Simulation summary

Task: estimate the r2SCAN result for cerussite (lead carbonate) (Pnma).
Answer: mh* (∥ c) 1.2 mₑ, hole eff. mass (b direction) 1.7 mₑ and hole effective mass along [100] 4.7 mₑ

Task: estimate the r2SCAN+U result for K2WF7 (C2/c).
Answer: m* of holes at 14° from the normal to (100) 28 mₑ

Q: What does r2SCAN give for CsFeHfS₃ (P1̄)?
A: The hole mass 21° off [111] is 3.8 mₑ and the hole mass 5° off [11̄1̄] is 31 mₑ.

Q: What does r2SCAN give for Li3ErSc2Se6 (C2/m)?
A: The hole eff. mass (b direction) is 0.68 mₑ, the hole band mass in a direction inclined at 2° to [100] is 0.70 mₑ and the hole eff. mass (2° from ab-plane normal) is 1.0 mₑ.